DFT results

[HSE06] Hf6Zr3GeO20 (P-42m): formation enthalpy = -3.40 eV per atom
[r²SCAN+rVV10] LiYPaSe4 (Imma, no. 74): computed E_gap = 0.68 eV